Formula; Symmetry; Functional; Result
filled skutterudite NdOs4As12; -; DFT-r2SCAN; DOS at E_F with SOC 0.59 per eV per atom
Sc3Pt4In4; Immm, No. 71; DFT-r2SCAN; DOS at E_F with SOC 0.32 per eV per atom
CaYRhPt; P4mm, No. 99; DFT-r2SCAN; "DOS at E_F with SOC 0.21 per eV per atom; cohesive energy with SOC 5.01 eV atom⁻¹"
Sr2Rh3Sn; R-3m, No. 166; DFT-r2SCAN; DOS at E_F with SOC 0.56 per eV per atom
ZrTi2Ir3; P4/mmm, No. 123; DFT-r2SCAN; "DOS at E_F with SOC 0.57 per eV per atom; cohesive energy with SOC 6.62 eV atom⁻¹"
Cs4Pa3Ge4O17; C2/m, No. 12; DFT-r2SCAN; DOS at E_F with SOC 0.41 per eV per atom
DyPtSn; P-62m, No. 189; DFT-r2SCAN; DOS at E_F with SOC 0.29 per eV per atom
Zr4AlSnC2; P-6m2; DFT-r2SCAN; DOS at E_F with SOC 0.31 per eV per atom
Sc3MnIr4; P4/mmm, No. 123; DFT-r2SCAN; "DOS at E_F with SOC 0.34 per eV per atom; cohesive energy with SOC 6.01 eV atom⁻¹"
AgAu6Ga; Amm2, No. 38; DFT-r2SCAN; DOS at E_F with SOC 0.27 per eV per atom
RhPt6Zn; P4/mmm, No. 123; DFT-r2SCAN; "DOS at E_F with SOC 1.01 per eV per atom; cohesive energy with SOC 4.88 eV atom⁻¹"
Sr3MgPt8; R3m, No. 160; DFT-r2SCAN; DOS at E_F with SOC 0.58 per eV per atom
Fe6Rh5Pt; P2/m; DFT-r2SCAN; "DOS at E_F with SOC 0.75 per eV per atom; cohesive energy with SOC 5.14 eV atom⁻¹"
Hf9Mo4As; P63/mmc, No. 194; DFT-r2SCAN; DOS at E_F with SOC 0.52 per eV per atom
La8RuIr5; I-4, No. 82; DFT-r2SCAN; "DOS at E_F with SOC 0.60 per eV per atom; cohesive energy with SOC 5.54 eV atom⁻¹"
La2ScIr4Si3; P-4m2; DFT-r2SCAN; "DOS at E_F with SOC 0.50 per eV per atom; cohesive energy with SOC 6.20 eV atom⁻¹"